formula & space group & system & functional & theoretical band gap [eV] \\
\hline
C15 TiCo2 & Fd-3m & +5.4% shear strain between [001] and [110] & hybrid DFT (HSE06) & 0.00 \\
SnHg3Se4 & I-42m & ε = +2% along [100], all other strain components zero & r²SCAN+rVV10 & 0.31 \\
ZrNiZnAl & P-6m2 & - & BLYP & 0.00 \\
BaCuGa2 & R-3m & - & DFT (r2SCAN) & 0.00 \\
Pb4SnSTe4 & R-3m & +1% biaxial strain parallel to (10-10) & hybrid DFT (HSE06) & 0.64 \\
Sn11WS24 & R-3 & - & HSE06+D3 & 1.16 \\
TiGeO4 & Cmmm & - & G0W0 with spin-orbit coupling & 3.20 \\
CsTl3Se2 & C2/m & - & r²SCAN+rVV10 & 0.86 \\
CsK3Bi2O5 & Cm & - & hybrid DFT (HSE06) & 3.96 \\
Na3Mn2InS6 & P-1 & - & DFT (r2SCAN) & 0.93 \\
Cs2Ag2PaTe4 & C222 & - & hybrid DFT (HSE06) & 2.41 \\
LiAgRuH6 & P-6m2 & - & WC & 0.00 \\